DFT results

According to CHGNet 0.3.0 (machine-learned potential), iron digermanide [Fmmm] has a cell volume V of 345.7 Å³ and a number of atoms in the cell of 24.

At the r²SCAN level, TaNbO5 (tantalum niobium oxide) [Amm2] shows a unit cell volume of 193.2 Å³, a number of atoms in the cell of 14 and a volume per atom of 13.80 Å³.

According to r²SCAN, SrRhSi (strontium rhodium silicide) [P4/nmm] has a cell volume V (Z = 2) of 148.6 Å³ and a volume per atom of 24.77 Å³.

According to PET-OMat-S (machine-learned potential), diamond-cubic germanium [Fd-3m] has a volume of the conventional unit cell of 191.9 Å³ and a number of atoms in the cell of 8.

At the LDA level, TiPtSi (titanium platinum silicide) [F-43m] shows a unit cell volume of 195.3 Å³, a number of atoms in the cell of 12 and a volume per atom of 16.27 Å³.

At the PET-OMat-S (machine-learned potential) level, Bi2S2Se [Pnnm] shows a unit cell volume of 308.9 Å³ and a number of atoms in the cell of 10.

According to PET-MAD-S 1.6 (machine-learned potential), ScBiO4 [Cmmm] has a unit cell volume (12 atoms) of 154.3 Å³ and a volume per atom of 12.86 Å³.

At the r²SCAN-L level, Ni2HfAs2 [P-3m1] shows a unit-cell volume of 80.06 Å³ and a number of atoms in the cell of 5.